Simulation summary

formula	symmetry	functional	theoretical band gap [eV]
Th2RhAuBi2	P-4m2	r2SCAN+D4	0.00
VZr₂CN₂	I4mm	PBE	0.00